Calculated properties

HfSe2 in P-3m1, temperature: 300 by derived from AMSET without the carriers' screening of phonons (r²SCAN's bands fitted to HSE06's, with spin-orbit coupling), and from the phonons' Boltzmann equation (r²SCAN+rVV10) -> peak figure of merit with holes at 600 K for the lattice scaled from 300 K 0.11